Calculated properties

Y2InBi (Cmcm) by r2SCAN+rVV10 => intensity reflection coefficient at 450 nm 40 %, intensity reflection coefficient at 550 nm 44 %, intensity reflection coefficient at 633 nm 44 %, intensity reflection coefficient at 650 nm 44 %
intermetallic La2RuIn (Cmcm) by DFT-r2SCAN => intensity reflection coefficient at 450 nm 51 %, intensity reflection coefficient at 550 nm 52 %, intensity reflection coefficient at 633 nm 53 %, intensity reflection coefficient at 650 nm 53 %
HgH (Fddd) by r2SCAN+rVV10 => intensity reflection coefficient at 450 nm 47 %, intensity reflection coefficient at 550 nm 47 %, intensity reflection coefficient at 633 nm 46 %, intensity reflection coefficient at 650 nm 46 %
yttrium nickel phosphide Y2Ni12P7 (P-3) by DFT-r2SCAN => intensity reflection coefficient at 450 nm 43 %, intensity reflection coefficient at 550 nm 46 %, intensity reflection coefficient at 633 nm 51 %, intensity reflection coefficient at 650 nm 52 %